Simulation summary

| Compound | Symmetry | Functional | Result |
|---|---|---|---|
| ThCu5In | Pnma | r2SCAN | cell volume 441.8 Å³; number of atoms in the cell 28; volume per atom 15.78 Å³ |
| L12-ordered CoPt$_3$ | - | r2SCAN0 | cell volume (Z = 1) 58.36 Å³ |